Simulation summary

DFT (r2SCAN) predicts that W3Re [Immm] has a unit cell volume of 125.3 Å³ and a number of formula units Z of 2.

DFT (PBE) predicts that PbAu2ZrSe4 [Imm2] has a unit cell volume of 437.8 Å³ and a number of formula units Z of 2.

SevenNet-l3i5+D3(BJ) (machine-learned potential) predicts that hexagonal CdS has a unit cell volume (4 atoms) of 101.1 Å³.

DFT (PBEsol) gives Mn1 Na1 Se2 [I-4m2, No. 119] a unit cell volume of 180.7 Å³ and a number of atoms in the cell of 8.

DFT (r2SCAN) gives Mo1 O4 Zn1 [P6_3mc, No. 186] a unit cell volume (12 atoms) of 305.8 Å³ and a volume per atom of 25.48 Å³.

PBE+D4 gives As2 Ga3 P1 [P3m1, No. 156] a unit cell volume (Z = 1) of 132.2 Å³.

DFT-LDA gives O4 S1 Sb4 Se1 [Pm, No. 6] a unit cell volume (10 atoms) of 200.5 Å³.

PBE+D3(BJ) predicts that Bi2 Te3 [R-3m, No. 166] has a unit cell volume (hexagonal axes, Z = 3) of 501.4 Å³.

vdW-DF2 predicts that Ag2 Ca1 Se2 [P-3m1, No. 164] has a unit cell volume (Z = 1) of 129.2 Å³.

DFT (PBE) gives In1 S1 [C2/c, No. 15] a unit cell volume (Z = 8) of 451.7 Å³ and a volume per atom of 28.23 Å³.

DFT (PBE) gives Ge5 Sn1 [P3m1, No. 156] a unit cell volume (6 atoms) of 155.7 Å³.

EAM (force field) gives ZrTiAgCu [P4mm] a unit cell volume of 69.72 Å³, a number of formula units Z of 1 and a volume per atom of 17.43 Å³.

DFT (PBEsol) gives rock-salt NaCl [Fm-3m, No. 225] a unit cell volume of 176.6 Å³ and a number of formula units Z of 4.

DFT (r2SCAN) gives Co2 Mn1 Nb1 [Fm-3m, No. 225] a unit cell volume (Z = 4) of 212.0 Å³ and a volume per atom of 13.25 Å³.

DFT (r2SCAN) predicts that Bi12SnO20 [I23] has a unit cell volume of 1080 Å³ and a number of formula units Z of 2.

r²SCAN+U+rVV10 gives Cl6 Li1 Mo1 Tl2 [R-3m, No. 166] a unit cell volume (hexagonal axes) of 1471 Å³ and a number of formula units Z of 6.